Computed values

At the PET-OMAD-S (machine-learned potential) level, neutral H in an interstitial position in Hf₆C₅ in C2/m (33-atom cell, C-rich) shows a formation energy of -0.99 eV.